Computed values

## Ba24CrW7O48 [Fm-3m]
hybrid DFT (HSE06) results
mass per unit volume: 6.56 g/cc
energy above the convex hull of competing phases: 129 meV/atom